orthorhombic La9Ni5O19 in Fmm2, Si interstitial (Si_i); r2SCAN+U (remark: with one Ni atom pushed out of its site, with the framework broken); binding energy of a single interstitial Si atom 6.36 eV